DFT results

Calculations on Mg6InGa5 in Immm with r2SCAN yield a states at the Fermi level of 0.33 per eV per atom.
With r2SCAN+rVV10, we obtain for scandium monotelluride in P4/nmm a states at the Fermi level per eV per atom of its element (Sc 3d) of 1.02, a states at the Fermi level per eV per atom of its element (Te 5s) of 0.007 and a states at the Fermi level per eV per atom of its element (Te 5p) of 0.098.
With r2SCAN, we obtain for NbMn4Pt15 in P4/mmm a volume of 15.1 Å³ per atom.
Calculations on substitutional fluorine on the oxygen site in CaPdP2O7 in Imma (Wyck. 8h, x/a = 0, y/b = 0.06, z/c = 0.7) with HSE06 yield a transition level above valence band (+1/0) of 1.39 eV and a transition level below conduction band (+1/0) of 0.99 eV.